DFT results

DFT-r2SCAN predicts that Co2RhNi2Al5 intermetallic (Amm2) ((010) biaxial strain, ε = +1%) has a d_max from Rh to its first coordination shell of 2.910 angstrom and an ε⊥ (normal to the (010) plane) of -0.601 %.